First-principles data

We ran r2SCAN meta-GGA on SmZn (Pm-3m) and found that its compression modulus is 57 GPa.
We ran r2SCAN shifted to the HSE06 gap on monoclinic Ca₃Si₂P₄ (P2₁/c, no. 14) and found that its computed onset–gap separation (E_onset − E_gap) is 0.65 eV, its photon energy at which the direct absorption coefficient reaches 10 μm⁻¹ is 2.53 eV, its α_direct at λ = 589 nm is 0.27 per μm and its η_max of an ideal 0.5 μm thick solar cell (direct transitions only) is 13.2 %.
When CaAu5 (P6/mmm) is calculated with PET-OMat-S (machine-learned potential), the GH is 19.38 GPa, the Young's modulus (Voigt–Reuss–Hill average) is 54.36 GPa, the C11 is 120.6 GPa, the C12 is 71.49 GPa, the C13 is 78.41 GPa and the C33 is 141.0 GPa.
We ran r2SCAN+U on Na2CoU2(C2O4)6·4H2O (P-1) and found that its Co local moment is 2.65 μ_B and its U local moment is 1.75 μ_B.
When TiHTeI (R3m) is calculated with HSE06 hybrid DFT, the computed bandgap is 1.49 eV.
We ran DFT (PBEsol) on Rh2Ge (P-62m) and found that its compression modulus is 225 GPa.
We ran r2SCAN+rVV10 on Si₂₁B₁₁.₉P₂.₁O₆₅ glass (remark: a learned potential made the glass) and found that its gravimetric density is 2.109 g/cm3, its elastic modulus is 42.805 GPa, its cation coordination number (mean) is 3.671, its mean bond distance is 1.543 Å and its E_form is -2.787 eV per atom.
We ran r2SCAN with HSE06 band edges on interstitial Na (Naᵢ) in orthorhombic NaKS (Pnma, no. 62) (Δμ at the growth limit of lowest defect ΔHf) and found that its formation energy with the Fermi level at midgap is 0.36 eV.
We ran r2SCAN+U on triclinic Cr₃VP₆O₂₄ (P1, no. 1) and found that its depth of the opposite-spin VBM below the overall VBM is 0.48 eV and its opposite-spin conduction band edge above the CBM is 1.44 eV.
When HfRhP (P21/m) is calculated with r2SCAN meta-GGA, the hafnium 5d occupation number per atom is 3.1, the normalized first moment of the occupied Hf 5d projected density of states about EF is -3.58 eV, the rhodium 4d occupation number per atom is 8.2, the normalized first moment of the occupied Rh 4d projected density of states about EF is -3.48 eV, the phosphorus 3p occupation number per atom is 3.6 and the normalized first moment of the occupied P 3p projected density of states about EF is -5.39 eV.
When orthorhombic SnPd₂ (Pnma, no. 62) is calculated with r2SCAN meta-GGA, the elastic stiffness C11 is 167 GPa, the elastic stiffness C12 is 122 GPa, the elastic stiffness C13 is 102 GPa, the elastic stiffness C22 is 208 GPa, the elastic stiffness C23 is 131 GPa and the elastic stiffness C33 is 224 GPa.
We ran r2SCAN+U on orthorhombic TiMnSr₂O₅ (Ima2, no. 46) and found that its convex hull distance ΔE_hull is 42 meV atom⁻¹ and its volumetric mass density is 4.82 g/cm3.
We ran r2SCAN meta-GGA on tetragonal Li₂CsKS₂ (P4mm, no. 99) and found that its average κL at 300 K is 2.164 W/m·K, its lattice thermal conductivity perpendicular to the c axis at 300 K is 2.760 W/m·K, its lattice contribution to the c-axis thermal conductivity at 300 K is 0.972 W/m·K and its κl,avg (300 K, no isotope scattering) is 2.175 W/m·K.
When monoclinic C₆H₄CdNO₅P (P2₁/c, no. 14) is calculated with r2SCAN+rVV10, the electric field gradient (EFG) Vzz at phosphorus nuclei is -1.45 ×10²¹ V/m² and the asymmetry parameter η of the P EFG tensor is 0.96.
When Zr2AlC (R-3m) is calculated with r2SCAN meta-GGA, the elastic stiffness C11 is 277 GPa, the elastic stiffness C12 is 58.4 GPa, the elastic stiffness C13 is 64.1 GPa, the elastic stiffness C33 is 219 GPa, the elastic stiffness C44 is 79.6 GPa and the elastic stiffness C14 is 37.4 GPa.
We ran r2SCAN meta-GGA on KCoTiS3 (P21/m) and found that its Curie–Weiss temperature is -243 K.
We ran r2SCAN+rVV10 on Zr₁₃.₁Al₉.₅La₉.₅Ti₄.₄O₆₃.₅ glass (remark: a learned potential made the glass) and found that its harmonic vibrational heat capacity per unit mass at 100 K is 0.187 J/(g K), its harmonic vibrational heat capacity per unit mass at 150 K is 0.286 J/(g K), its harmonic vibrational heat capacity per unit mass at 200 K is 0.365 J/(g K), its harmonic vibrational heat capacity per unit mass at 250 K is 0.423 J/(g K), its harmonic vibrational heat capacity per unit mass at 300 K is 0.466 J/(g K) and its harmonic vibrational heat capacity per unit mass at 400 K is 0.522 J/(g K).
We ran DD-RSH-CAM on In-site Mg (Mg_In) in cubic In₄As₃P (P-43m, no. 215) and found that its transition level ε(0/-) measured from the VBM is 0.03 eV and its transition level ε(0/-) measured down from the CBM is 0.69 eV.
We ran r2SCAN meta-GGA on orthorhombic Al₂Mg₃Y₂ (Cmmm, no. 65) and found that its partial DOS of Y 4d states at EF per eV and Y atom is 0.84 and its partial DOS of Al 3p states at EF per eV and Al atom is 0.24.
When orthorhombic PaNa₃Se₄ (Cmmm, no. 65) is calculated with r2SCAN + SOC, the spin splitting of the valence band is 0.00 meV, the linear spin-splitting coefficient for holes is 0.00 eV Å, the CB spin splitting is 0.00 meV and the spin-splitting coefficient α for conduction electrons is 0.00 eV Å.
When hexagonal Mo₂Cs₃Cl₉ (P6₃/mmc, no. 194) is calculated with r2SCAN+U+rVV10, the density of states effective mass for electrons is 5.5 m_0, the conduction band effective density of states Nc at 300 K is 3.3e+20 cm^-3, the ΔE to next CB (same spin) is 0.00 eV, the hole effective mass is 6.5 m_0, the DOS effective mass m*_DOS (holes) is 8.2 m_0 and the effective density of states for holes at T = 300 K is 5.9e+20 cm^-3.
We ran r2SCAN+rVV10 on La3CI5 (P-1) and found that its mean Bader atomic volume of lanthanum is 23.8 Å3, its mean Bader atomic volume of carbon is 16.4 Å3 and its mean Bader atomic volume of iodine is 49.5 Å3.
We ran rVV10 on BaZrO3 (I4/mcm) (-1.5% biaxial strain in the (001) plane) and found that its computed bandgap is 3.26 eV. Experimentally, unstrained BaZrO3 (cubic perovskite, Pm-3m) has a band gap of 5.3 eV.
We ran r2SCAN+rVV10 on tetragonal CdTl₂SiSe₄ (I-42m, no. 121) and found that its density of states effective mass for electrons is 0.44 m_0, its conduction band effective density of states Nc at 300 K is 7.3e+18 cm^-3, its E_CB2 − E_CB1 is 1.61 eV, its hole effective mass is 0.68 m_0, its DOS effective mass m*_DOS (holes) is 1.3 m_0 and its effective density of states for holes at T = 300 K is 3.9e+19 cm^-3.
When orthorhombic Hf₂PtCaO₆ (Cmmm, no. 65) is calculated with HSE06 hybrid DFT, the computed smallest direct band-gap energy Eg,dir is 2.89 eV.
We ran Boltzmann equation in r2SCAN on monoclinic CdCu₂SiSeS₃ (Cm, no. 8) and found that its Wigner coherence term as a fraction of the total lattice thermal conductivity at 300 K (r2SCAN, Boltzmann transport) is 2.72 %, its ratio of maximum to minimum directional lattice thermal conductivity at 300 K from the Boltzmann transport equation with the r2SCAN functional is 1.52, its smallest principal value of the lattice thermal conductivity tensor at 300 K from the Boltzmann transport equation with r²SCAN is 2.92 W/m·K, its mean phonon Γ/ω at 300 K (r2SCAN BTE) is 3.27 % and its r2SCAN BTE lattice thermal conductivity at 300 K, averaged over x, y and z is 3.88 W/m·K.
When monoclinic MnNa₂GeO₄ (Pc, no. 7) is calculated with r2SCAN+U, the convex hull distance ΔE_hull is 0.0 meV atom⁻¹ and the volumetric mass density is 3.56 g/cm3.
When monoclinic KCeN₄H₈ (C2/c, no. 15) is calculated with r2SCAN shifted to the HSE06 gap, the computed onset–gap separation (E_onset − E_gap) is 0.61 eV, the photon energy at which the direct absorption coefficient reaches 10 μm⁻¹ is 6.23 eV, the α_direct at λ = 589 nm is 0.00 per μm and the η_max of an ideal 0.5 μm thick solar cell (direct transitions only) is 1.1 %.
When hexagonal AuCuBa (P6₃/mmc, no. 194) is calculated with r2SCAN+rVV10, with faces that a learned potential relaxed and DFT didn't, the energy of formation of a 5 nm nanocrystal based on surface slabs optimised with an ML potential instead of DFT is -0.278 eV per atom.
We ran r2SCAN+rVV10 on Al₂₄.₈La₁₂.₄Sc₂.₈O₆₀ glass (remark: a learned potential made the glass; this method failed its lab check; its conductivities tend to be low) and found that its Allen–Feldman κ at 600 K is 1.07 W/m·K.
We ran MACE-MPA-0 (machine-learned potential) on tetragonal Au₁₂Mn₃Sc (P4/mmm, no. 123) (remark: not the ground state) and found that its mean atomic volume is 17.8 Å³/atom.
When SnGeO4 (I-4m2) (at 10 GPa) is calculated with DFT (PBEsol), the lowest optical-branch frequency at the BZ center (negative for an imaginary mode) is 162.5 cm^-1.